Simulation summary

| compound | symmetry | case | method | lattice thermal conductivity along c at 300 K by the Boltzmann equation in HSE06 [W/(m K)] |
|---|---|---|---|---|
| Nb3Sb2Te5 | I-43m | temperature: 300 | DFT-HSE06 | 11.71 |